Simulation summary

[r2SCAN] K4MgP14 in P1, triclinic: unit cell volume = 530.7 Å³, number of formula units Z = 1, volume per atom = 27.93 Å³
[r2SCAN] KNa4Cl5 in Immm, orthorhombic: unit cell volume = 479.7 Å³, number of atoms in the cell = 20
[r2SCAN] Cs4Na3NbAs4 in P-42m, tetragonal: unit cell volume = 404.0 Å³, number of atoms in the cell = 12
[MACE-MPA-0 (machine-learned potential)] Pd4Te3S5 in R3, rhombohedral: unit cell volume (hexagonal axes) = 734.3 Å³, number of atoms in the cell = 36, volume per atom = 20.40 Å³